Computed values

TlIn4I5 (R-3m); PBEsol0; volume of the conventional unit cell (hexagonal axes) 1220 Å³; number of formula units Z 3
triclinic AgGaP₂S₄Se₂ (P1); PET-OMat-S+D3(BJ) (machine-learned potential); unit cell volume 213.4 Å³; number of atoms in the cell 10
Ag2LuBiS4 (R-3m); r2SCAN+rVV10; cell volume (hexagonal axes, Z = 3) 505.4 Å³
monoclinic Cl₈FeOs (C2/c); r²SCAN; unit-cell volume 1019 Å³; number of atoms in the cell 40; volume per atom 25.48 Å³
AgInSe2 (R-3m); DFT-LDA; volume of the conventional unit cell (hexagonal axes) 254.4 Å³; number of atoms in the cell 12
hexagonal InPd (P6/mmm); HSE; cell volume V 122.2 Å³; number of formula units Z 3
gasparite-(La) (lanthanum arsenate); r²SCAN; unit-cell volume (Z = 4) 333.6 Å³
tetragonal MoW (P4/nmm); PET-OMat-S (machine-learned potential); volume of the unit cell 63.92 Å³; number of formula units Z 2